Fe4CoSe8 [C2/m]
functional: HSE06
remark: another spin order may be lower
total magnetic moment: 13.0 μB per formula unit

FeAg3F7 [Cmmm]
functional: AM05
remark: other calculations of this phase find no net moment
magnetic moment: 4.03 μB/formula unit

rhombohedral GaS [R-3m, rhombohedral]
functional: HSE06+D3
magnetic moment per formula unit: 0.00 μB

Co3Ag [Pmmn]
functional: WC
remark: another spin order may be lower
magnetic moment per formula unit: 5.27 μB

inverse spinel CuFe$_{2}$O$_{4}$ [Imma, orthorhombic]
functional: HSEsol
total spin moment: 1.00 μB per formula unit

tetragonal AgCuAsO$_{4}$ [I-4, tetragonal]
functional: LDA
remark: other calculations of this phase find no net moment
magnetic moment per formula unit: 0.81 μB

trigonal Li$_{2}$MgS$_{2}$ [P-3m1, trigonal]
functional: HSE06
net moment per formula unit: 0.00 μB

Ti2Nb5Mo [I4/mmm]
functional: r2SCAN
magnetic moment: 0.00 μB per formula unit

tetragonal FeCo$_{2}$Al$_{4}$ [I4/mmm, tetragonal]
functional: r2SCAN-L
magnetic moment per formula unit: 0.09 μB

trigonal CdCo$_{2}$O$_{3}$ [P3m1, trigonal]
functional: revPBE
remark: not the ground state
magnetic moment per formula unit: 5.96 μB

trigonal RhRu$_{2}$O$_{6}$ [P321, trigonal]
functional: r2SCAN
total magnetic moment: 0.89 μB per formula unit

CoPt2 [Immm]
functional: PBEsol+SOC
magnetic moment: 2.48 μB/formula unit

orthorhombic Sr$_{2}$TmNbO$_{6}$ [Imm2, orthorhombic]
functional: r2SCAN+rVV10
remark: 4f moments left out
total magnetic moment per formula unit: 0.00 μB

orthorhombic CdBe$_{3}$Se$_{4}$ [Pna2$_{1}$, orthorhombic]
functional: r2SCAN+rVV10
magnetic moment: 0.00 μB/formula unit

CsCl-type VFe
functional: PBEsol
magnetic moment: 0.78 μB/formula unit

Zr3Te2S4 [P3m1]
functional: HSE06+D3
net moment per formula unit: 0.00 μB

orthorhombic EuMg$_{2}$Ag [Cmcm, orthorhombic]
functional: PBEsol
remark: other calculations of this phase find no net moment
magnetic moment per formula unit: 7.09 μB

niningerite (MgS)
functional: r2SCAN+rVV10
total magnetic moment: 0.00 μB per formula unit

orthorhombic SbAsO$_{3}$ [Pca2$_{1}$, orthorhombic]
functional: r2SCAN+rVV10
net magnetic moment: 0.00 μB per formula unit

VSe2 [Pa-3]
functional: LDA
remark: doubtful
total magnetic moment per formula unit: 2.75 μB

trigonal CoPdNi [P3m1, trigonal]
functional: PBEsol
remark: another spin order may be lower
total magnetic moment: 2.82 μB per formula unit

CuCrTe2 [Cm]
functional: N12
remark: not the ground state
total magnetic moment per formula unit: 0.00 μB

cubic Yb$_{2}$Ti$_{2}$O$_{7}$ [Fd-3m, cubic]
functional: LDA
net magnetic moment: 2.00 μB/formula unit

MgGaCl3 [R3c]
functional: r2SCAN+rVV10
magnetic moment: 0.00 μB per formula unit

ZrSnTe [P4/nmm]
functional: r2SCAN+rVV10
magnetic moment: 0.00 μB/formula unit

tetragonal Pd$_{2}$InAl [P4/mmm, tetragonal]
functional: r2SCAN
net moment: 0.00 μB/formula unit

trigonal MgCd$_{7}$O$_{8}$ [P3m1, trigonal]
functional: r2SCAN
net moment per formula unit: 0.00 μB

Mn2PtPd [Pmmm]
functional: optB86b-vdW
total spin moment: 0.00 μB per formula unit

monoclinic Lu$_{2}$ZnTiO$_{6}$ [P2$_{1}$/c, monoclinic]
functional: r2SCANh
magnetic moment per formula unit: 0.00 μB

rhombohedral Na$_{2}$MoBr$_{6}$ [R-3, rhombohedral]
functional: HSE06
net moment: 2.00 μB/formula unit

tetragonal HgZnGe$_{2}$P$_{4}$ [I-42m, tetragonal]
functional: HSE06
total magnetic moment: 0.00 μB/formula unit

tetragonal MgNi$_{2}$B$_{2}$ [I4/mmm, tetragonal]
functional: r2SCAN
net magnetic moment: 0.00 μB per formula unit